compound, space group, functional, result
LaY2ScS4, P2/m, r²SCAN, S 3p orbital occupancy per atom 4.6; DOS-weighted average of E − E_F over occupied S 3p states -5.29 eV
CuHoGe, P63mc, r²SCAN, Ho 5d orbital occupancy per atom 2.2; DOS-weighted average of E − E_F over occupied Ho 5d states -3.10 eV; Cu 3d orbital occupancy per atom 9.7; DOS-weighted average of E − E_F over occupied Cu 3d states -3.69 eV; Ge 4s orbital occupancy per atom 1.4; DOS-weighted average of E − E_F over occupied Ge 4s states -9.25 eV
TlKCs2Cl4, P2/m, r2SCAN+rVV10, Tl 6p orbital occupancy per atom 0.8; Cl 3p orbital occupancy per atom 5.7; occupied Cl 3p band center relative to the valence band maximum -1.40 eV
NaLi5F6, C2/m, r²SCAN, F 2p orbital occupancy per atom 5.8; occupied F 2p band center relative to the valence band maximum -1.04 eV
RuPrBa2O6, Fm-3m, r²SCAN, Ba 5p orbital occupancy per atom 5.9; occupied Ba 5p band center relative to the valence band maximum -11.81 eV; Pr 5d orbital occupancy per atom 1.5; occupied Pr 5d band center relative to the valence band maximum -3.07 eV; Ru 4d orbital occupancy per atom 5.5; occupied Ru 4d band center relative to the valence band maximum -4.15 eV
AlPt4Mg2La, R-3m, r²SCAN, Al 3p orbital occupancy per atom 2.3; DOS-weighted average of E − E_F over occupied Al 3p states -4.74 eV
AuPtPd2Ba6, R3, r²SCAN, Au 5d orbital occupancy per atom 9.9; DOS-weighted average of E − E_F over occupied Au 5d states -4.67 eV
hexagonal ReB2, P63/mmc, r²SCAN, Re 5d orbital occupancy per atom 5.7; DOS-weighted average of E − E_F over occupied Re 5d states -3.93 eV; B 2p orbital occupancy per atom 2.4; DOS-weighted average of E − E_F over occupied B 2p states -5.25 eV
NiNaHP2O7, P-1, r2SCAN+U, O 2p orbital occupancy per atom 5.1; occupied O 2p band center relative to the valence band maximum -3.08 eV
GaIr3V2, P4/mmm, r²SCAN, Ga 4p orbital occupancy per atom 2.3; DOS-weighted average of E − E_F over occupied Ga 4p states -5.22 eV
Nb10LiO18, P21/c, r²SCAN, Nb 4d orbital occupancy per atom 3.0; DOS-weighted average of E − E_F over occupied Nb 4d states -4.70 eV; O 2p orbital occupancy per atom 4.9; DOS-weighted average of E − E_F over occupied O 2p states -5.83 eV
KDyC2O6, C2/c, r²SCAN, K 3p orbital occupancy per atom 6.0; occupied K 3p band center relative to the valence band maximum -11.41 eV; Dy 5d orbital occupancy per atom 1.2; occupied Dy 5d band center relative to the valence band maximum -4.14 eV; C 2p orbital occupancy per atom 1.4; occupied C 2p band center relative to the valence band maximum -5.94 eV
AlC4N2H4Br3, C2/c, r2SCAN+rVV10, Al 3p orbital occupancy per atom 1.0; occupied Al 3p band center relative to the valence band maximum -2.72 eV; C 2p orbital occupancy per atom 2.7; occupied C 2p band center relative to the valence band maximum -5.47 eV; N 2p orbital occupancy per atom 3.6; occupied N 2p band center relative to the valence band maximum -5.26 eV
C17H19ClN2O3, C2, r2SCAN+rVV10, N 2p orbital occupancy per atom 3.0; occupied N 2p band center relative to the valence band maximum -7.06 eV; Cl 3p orbital occupancy per atom 5.7; occupied Cl 3p band center relative to the valence band maximum -0.91 eV
C10H6CoN6NaO8, P-1, r2SCAN+rVV10, Co 3d orbital occupancy per atom 7.4; occupied Co 3d band center relative to the valence band maximum -1.27 eV; C 2p orbital occupancy per atom 2.4; occupied C 2p band center relative to the valence band maximum -5.51 eV; O 2p orbital occupancy per atom 4.6; occupied O 2p band center relative to the valence band maximum -3.38 eV
C15H10F3NO2, P21, r2SCAN+rVV10, N 2p orbital occupancy per atom 2.8; occupied N 2p band center relative to the valence band maximum -5.89 eV; F 2p orbital occupancy per atom 5.1; occupied F 2p band center relative to the valence band maximum -6.10 eV